Simulation summary

## Mn3O24P6Sb2V in #146
r2SCAN+U results
E_hull: 91 meV per atom
density ρ: 3.65 g/cm^3
formation energy E_f calculated with spin–orbit coupling (SOC): -2.235 eV/atom

## C20H13ClS in P-1
r2SCAN+rVV10 results
E_hull: 169 meV per atom
E_coh: 5.38 eV/atom
density ρ: 1.45 g/cm^3

## Cs2F2ITl in #123
r2SCAN+rVV10 results
E_hull: 44 meV per atom
E_coh: 3.35 eV/atom
density ρ: 5.38 g/cm^3
formation energy E_f calculated with spin–orbit coupling (SOC): -2.129 eV/atom

## OPb in #39
r2SCAN+rVV10 results
E_hull: 36 meV per atom
E_coh: 4.21 eV/atom
density ρ: 9.91 g/cm^3
formation energy E_f calculated with spin–orbit coupling (SOC): -1.116 eV/atom
expt.: OPb (litharge, P4/nmm): formation enthalpy -219 kJ/mol (298 K); OPb (phase not stated): cohesive energy 662 kJ/mol (heats of formation), density 9.53 g/cm³

## Bi3AlTe6 in Cmc21
r2SCAN+rVV10 results
E_hull: 106 meV per atom
E_coh: 2.87 eV/atom
density ρ: 6.88 g/cm^3
formation energy E_f calculated with spin–orbit coupling (SOC): -0.161 eV/atom

## CaO3Sn in #148
r2SCAN results
E_hull: 13 meV per atom
E_coh: 5.26 eV/atom
density ρ: 5.14 g/cm^3
formation energy E_f calculated with spin–orbit coupling (SOC): -2.482 eV/atom
expt.: CaO3Sn (perovskite type, Pnma): density 5.572 g/cm³ (X-ray cell volume)

## ErFSe in #62
r2SCAN results
remark: 4f levels left out
E_hull: 21 meV per atom
density ρ: 7.14 g/cm^3

## O3Sn2 in #12
r2SCAN+rVV10 results
E_hull: 122 meV per atom
E_coh: 4.73 eV/atom
density ρ: 6.06 g/cm^3
formation energy E_f calculated with spin–orbit coupling (SOC): -1.627 eV/atom

## Na2CrU2Se6 in C2/m
r2SCAN+rVV10 results
E_hull: 69 meV per atom
E_coh: 4.45 eV/atom
density ρ: 6.03 g/cm^3
formation energy E_f calculated with spin–orbit coupling (SOC): -1.334 eV/atom

## CdO in P63/m
r2SCAN results
E_hull: 167 meV per atom
E_coh: 3.05 eV/atom
density ρ: 5.42 g/cm^3
expt.: CdO (Fm-3m): density 8.15 g/cm³ (293 K, crystalline); CdO (rocksalt, Fm-3m): cohesive energy 3.2 eV per atom

## F6K2Zr in #15
r2SCAN results
E_hull: 0.0 meV per atom
E_coh: 5.10 eV/atom
density ρ: 3.64 g/cm^3
expt.: density 3.48 g/cm³ (298 K)

## Rb2TcI2Cl4 in I4/mmm
r2SCAN+rVV10 results
E_hull: 22 meV per atom
E_coh: 3.29 eV/atom
density ρ: 3.89 g/cm^3
formation energy E_f calculated with spin–orbit coupling (SOC): -1.452 eV/atom